EuHg (space group Pm-3m); HSE12s (remark: other calculations of this phase find no net moment); magnetic moment: 7.26 μB/formula unit
Zr4B6S (space group P-6m2); r²SCAN; magnetic moment: 0.00 μB/formula unit
Rh2CoSb (space group I4/mmm); PBEsol+SOC; magnetic moment: 2.05 μB/formula unit
W2Ga (space group P-3m1); r²SCAN; magnetic moment: 0.00 μB/formula unit
Rb2GeTe5 (space group I4/mcm); r2SCAN+rVV10; magnetic moment: 0.00 μB/formula unit
CoB4O7 (space group Cmcm); r2SCAN+U; magnetic moment: 0.00 μB/formula unit
MnFePd (space group I4mm); PW91; magnetic moment: 0.00 μB/formula unit
cubic PbZrO3; HSE06; magnetic moment: 0.00 μB/formula unit
RbAuS (space group Cmcm); HSEsol; magnetic moment: 0.00 μB/formula unit
Ge3As2Se3 (space group C2); r2SCAN+rVV10; magnetic moment: 0.00 μB/formula unit
VCr2C (space group Cmcm); r²SCAN; magnetic moment: 0.00 μB/formula unit
Cr9O14 (space group R32); r2SCAN+U; magnetic moment: 0.00 μB/formula unit
FeGaB (space group P-6m2); r²SCAN; magnetic moment: 0.00 μB/formula unit
Sc2C (space group Fd-3m); r²SCAN; magnetic moment: 0.00 μB/formula unit
LiThGeAs (space group P4/nmm); r²SCAN; magnetic moment: 0.00 μB/formula unit
LiCrSe2 (space group R-3m); r²SCAN (remark: other calculations of this phase find no net moment); magnetic moment: 3.0 μB/formula unit
Mg3Sc2Ge3O12 (space group Ia-3d); r²SCAN; magnetic moment: 0.00 μB/formula unit
InAlN2 (space group P3m1); r²SCAN; magnetic moment: 0.00 μB/formula unit
RuIrO4 (space group I4_1md); r²SCAN; magnetic moment: 0.00 μB/formula unit
Na4Ni(PO4)2 (space group P2_1/c); r2SCAN+U (remark: the magnetic order is undecided); magnetic moment: 0.00 μB/formula unit
Ta6WBi (space group Pm-3); r²SCAN; magnetic moment: 0.00 μB/formula unit
CoWBO6 (space group C2); r2SCAN+U; magnetic moment: 0.00 μB/formula unit
Li5Fe5Ti2O12 (space group P1); r²SCAN; magnetic moment: 3.00 μB/formula unit
NaNi6Ge4 (space group R-3m); r²SCAN; magnetic moment: 0.00 μB/formula unit
PtIBr (space group Pc); r2SCAN+rVV10; magnetic moment: 0.00 μB/formula unit
RuBe (space group Pm-3m); PBE; magnetic moment: 0.00 μB/formula unit
Sr3CaTi4O12 (space group Pm); PBEsol; magnetic moment: 0.00 μB/formula unit
Ag2CuSbO4 (space group P4_122); r2SCAN+rVV10; magnetic moment: 0.00 μB/formula unit
AgPbBiFe2S6 (space group Imm2); r²SCAN; magnetic moment: 0.00 μB/formula unit
Li3MnFe2F12 (space group Imm2); r2SCAN+U; magnetic moment: 0.00 μB/formula unit
Zn3Sb2As4 (space group P2_1/c); r2SCAN+rVV10; magnetic moment: 0.00 μB/formula unit
MgCd2WO6 (space group C2); r2SCANh; magnetic moment: 0.00 μB/formula unit